Simulation summary

orthorhombic YPdGa (space group Pnma, no. 62)
functional: DFT (r2SCAN)
plasma energy ħω_p: 3.78 eV
r.m.s. Fermi speed: 4.42 ×10⁵ m/s
bulk resistivity × electron mean free path: 16.0 ×10⁻¹⁶ Ω m²
smallest intraband plasma frequency: 3.08 eV
maximum plasma frequency: 4.12 eV
product of resistivity and electron mean free path along the most favourable axis: 13.4 ×10⁻¹⁶ Ω m²

ordered GaTe0.5Se0.5, neutral tellurium vacancy in a sheet, 32-atom simulation cell
functional: r2SCAN+D3(BJ)
IP: 5.45 eV

cubic CuCoCr4S8 (space group F-43m, no. 216)
functional: r2SCAN + spin-orbit coupling
Cu orbital magnetic moment (spin quantization axis along a): 0.015 μ_B
Co orbital magnetic moment (spin quantization axis along a): 0.096 μ_B
Cr orbital magnetic moment (spin quantization axis along a): -0.020 μ_B

RaBiAtO6 (space group P312)
functional: DFT (r2SCAN)
Bi–O nearest-neighbor distance: 2.12 Å
At–O nearest-neighbor distance: 2.17 Å
Ra–O nearest-neighbor distance: 2.83 Å

HfP2 (space group Pnma), holes
functional: r2SCAN + spin-orbit coupling
remark: The undoped crystal's own electrons and holes change the coefficient by 10 μV/K or more up to 10²¹ per cm³ at 300 K, up to 10²¹ at 600 K and up to 10²¹ at 900 K, and the second set's often at heavier doping and lower temperature too. Those values, of which some even have their sign reversed, hang on the overlap, and on giving electrons and holes the same relaxation time. r2SCAN can close a real gap. HSE06 gives these bands no gap
thermoelectric power at 900 K and a carrier density of 1e+18 cm⁻³: -9 μV/K
thermoelectric power at 900 K and a carrier density of 1e+19 cm⁻³: -9 μV/K
thermoelectric power at 900 K and a carrier density of 1e+20 cm⁻³: -7 μV/K
thermoelectric power at 900 K and a carrier density of 1e+21 cm⁻³: 8 μV/K

monoclinic CsRb2PuF6 (space group P21/c, no. 14)
functional: r2SCAN+U
volume per atom: 23.2 Å³ per atom

cubic CrSbSe (space group P213, no. 198)
functional: DFT (r2SCAN)
local magnetic moment on Cr: 3.03 μ_B
local magnetic moment on Sb: -0.15 μ_B
local magnetic moment on Se: -0.08 μ_B

cubic EuPdH3 (space group Pm-3m, no. 221)
functional: DFT (r2SCAN)
bulk elastic modulus: 95 GPa

CdBeTe2 (space group P3m1)
functional: hybrid DFT (HSE06)
computed minimum vertical gap between the valence and conduction bands: 2.10 eV

tetragonal Ti2Ta2In (space group I4/mmm, no. 139)
functional: DFT (r2SCAN)
Ti–Ta nearest-neighbor distance: 2.82 Å
Ti–In nearest-neighbor distance: 2.95 Å

monoclinic BaAs2 (space group P21/m, no. 11), at the lattice parameters of CaAs2
functional: TASK
remark: doubtful: a control may not isolate what it is meant to, or may not be quite as described
N(E) within ~0.2 eV of E_F: 0.108 states/eV per atom

rhombohedral RbIO3 (space group R3m, no. 160)
functional: DFT (r2SCAN)
maximum longitudinal piezoelectric coefficient e_33*: 1.07 C/m2
maximum longitudinal piezoelectric strain constant: 24.8 pC/N
max. piezo charge constant d (shear mode): 38.9 pC/N
absolute value of the hydrostatic piezoelectric modulus d_h: 26.5 pC/N
largest longitudinal piezoelectric voltage constant: 298 mV m/N
maximum thickness-mode electromechanical coupling coefficient k_t²: 29.4 %